Simulation summary

Q: What does SevenNet-l3i5 (machine-learned potential) give for the beryllium copper oxide BeCu3O4 [P3m1]?
A: The cell volume V (Z = 1) is 82.13 Å³ and the volume per atom is 10.27 Å³.

Task: estimate the GGA-PBEsol result for Rh6PdCu [C2/m].
Answer: cell volume (16 atoms) 214.5 Å³ and volume per atom 13.41 Å³

Q: What does PET-OMAD-S+D3(BJ) (machine-learned potential) give for fergusonite yttrium niobate [C2/c]?
A: The unit-cell volume is 284.3 Å³, the number of formula units Z is 4 and the volume per atom is 11.85 Å³.

Q: What does GGA-PBEsol give for the lithium manganese arsenide LiMnAs [P4/nmm]?
A: The volume of the conventional unit cell is 100.6 Å³, the number of formula units Z is 2 and the volume per atom is 16.77 Å³.